Calculated properties

Ga2MnTa6 (No. 189) by DFT-r2SCAN → Vzz(Mn) 7.38 ×10²¹ V/m², (Vxx − Vyy)/Vzz at the Mn site 0.00, Mn quadrupolar coupling constant CQ (absolute value) 58.9 MHz, highest NQR transition frequency for Mn 17.7 MHz, Vzz(Ga) 6.92 ×10²¹ V/m², (Vxx − Vyy)/Vzz at the Ga site 0.00
V3RbSb5 (No. 191) by r²SCAN+rVV10 → V–Sb nearest-neighbor distance 2.73 Å, nearest-neighbour V–V distance 2.73 Å, Rb–Sb nearest-neighbor distance 3.91 Å
AlInSc2N4 (No. 12), -2.4% uniaxial strain along [100] by rVV10 → calculated smallest direct gap 1.966 eV
MgTiIr2 (Fm-3m) by DFT-r2SCAN → pressure coefficient of the highest-frequency mode 2.5 cm-1/GPa, Grueneisen coefficient of the highest-lying vibrational mode 1.52, lowest Grüneisen parameter among modes from 50 cm-1 upward 1.52, bulk modulus B 215 GPa
Ga9Ru2Ca3 (No. 71) by DFT-r2SCAN → average Bader charge of Ca 1.34 e, average Bader charge of Ru -0.78 e, average Bader charge of Ga -0.27 e
BaMn(SO4)2 (P321) by r²SCAN+U → calculated energy gap 5.3 eV
Al3GaN4 (No. 8) by DFT-r2SCAN (remark: signs depend on the cell's orientation) → electro-optic coefficient r53 0.36 pm/V, electro-optic coefficient r23 -0.14 pm/V, electro-optic coefficient r31 0.13 pm/V, electro-optic coefficient r42 -0.06 pm/V
Al3Zr2Sc3 (No. 71) by DFT-r2SCAN → Zr–Al nearest-neighbor distance 2.96 Å, Sc–Al nearest-neighbor distance 2.99 Å
MnCa3N4 (No. 62) by DFT-HSE06 → calculated energy gap 0.8 eV
C24H20Cl2CuN4O4 (No. 2) by r²SCAN+rVV10 → magnetic moment on the copper atom 0.63 μ_B
NbKO3 (No. 148) by r²SCAN+D3(BJ) → calculated smallest direct gap 4.515 eV
Mo2WSe6 (No. 187), +3% biaxial strain in the (0001) plane by rMGGAC → hole eff. mass (directional harmonic avg.) 0.913 m_0